FePdSe4 (C2/m), spins 120° spiral; rev-vdW-DF2 (remark: doubtful); energy relative to the parallel start 19.52 meV per Fe atom
FeGa2Al6 (P-62m, #189), spins up-up-down; r2SCAN meta-GGA (remark: doubtful); energy relative to the parallel start 0.331 meV per Fe atom